[DFT-r2SCAN] orthorhombic Ni5Zr (Cmmm): lowest Γ-point phonon frequency excluding acoustic modes (imaginary reported as negative) = 134.6 cm-1
[DFT-r2SCAN] Zn2Pb3S3Se2 (R-3m): lowest Γ-point phonon frequency excluding acoustic modes (imaginary reported as negative) = -48.31 cm-1
[DFT-PBEsol] tetragonal Zn4MgO5 (I4/mmm): lowest Γ-point phonon frequency excluding acoustic modes (imaginary reported as negative) = 91.43 cm-1, average lattice thermal conductivity at 300 K = 10.04 W m⁻¹ K⁻¹, in-plane (⊥ c) lattice thermal conductivity at 300 K = 10.59 W m⁻¹ K⁻¹, mean κ_lat of the monoisotopic crystal at T = 300 K = 10.15 W m⁻¹ K⁻¹
[DFT-r2SCAN] monoclinic Ta2Ti2C3 (C2/m), using the Cr2Ta2C3 cell parameters: lowest Γ-point phonon frequency excluding acoustic modes (imaginary reported as negative) = 141.2 cm-1
[DFT (LDA)] BaSi2 (P4332): lowest Γ-point phonon frequency excluding acoustic modes (imaginary reported as negative) = 55.65 cm-1
[Stillinger-Weber (force field)] trigonal Zn5Hg3S5Se3 (P3m1), +2.4% (0001) biaxial strain: lowest Γ-point phonon frequency excluding acoustic modes (imaginary reported as negative) = 24.15 cm-1
[PET-OMAD-S (machine-learned potential)] tetragonal CuScOTe (P4/nmm): lowest Γ-point phonon frequency excluding acoustic modes (imaginary reported as negative) = 41.69 cm-1
[DFT-HSE06] L12 Ni3Mn (Pm-3m): lowest Γ-point phonon frequency excluding acoustic modes (imaginary reported as negative) = 206.7 cm-1
[DFT-r2SCAN] cubic CdInYLa (F-43m): lowest Γ-point phonon frequency excluding acoustic modes (imaginary reported as negative) = 88.72 cm-1
[HISS] tetragonal NbSr2O4 (I4/mmm), at 20 GPa: lowest Γ-point phonon frequency excluding acoustic modes (imaginary reported as negative) = 131.1 cm-1
[DFT-PBEsol] NiPdZn2As2 (P-4m2): lowest Γ-point phonon frequency excluding acoustic modes (imaginary reported as negative) = 70.46 cm-1
[DFT-PBEsol] Zr2V2C3Si (Imm2): lowest Γ-point phonon frequency excluding acoustic modes (imaginary reported as negative) = -84.76 cm-1
[PBEsol+U] tetragonal TiBaLi2O4 (I-42m): lowest Γ-point phonon frequency excluding acoustic modes (imaginary reported as negative) = 147.2 cm-1, one-third of the trace of the high-frequency dielectric tensor = 3.793, static refractive index n(0) averaged over directions = 1.948, birefringence (n_e − n_o) = 0.038
[optPBE-vdW] tetragonal AgPdY2 (P4/mmm), -2% (110) biaxial strain: lowest Γ-point phonon frequency excluding acoustic modes (imaginary reported as negative) = 74.94 cm-1
[MACE-MPA-0 (machine-learned potential)] hexagonal Ti2TaC2 (P6_3/mmc): lowest Γ-point phonon frequency excluding acoustic modes (imaginary reported as negative) = -54.22 cm-1
[DFT-PBEsol] rhombohedral Ge2SiN4 (R3m): lowest Γ-point phonon frequency excluding acoustic modes (imaginary reported as negative) = 146.0 cm-1, average lattice thermal conductivity at 300 K = 42.34 W m⁻¹ K⁻¹, in-plane (⊥ c) lattice thermal conductivity at 300 K = 42.26 W m⁻¹ K⁻¹, mean κ_lat of the monoisotopic crystal at T = 300 K = 44.56 W m⁻¹ K⁻¹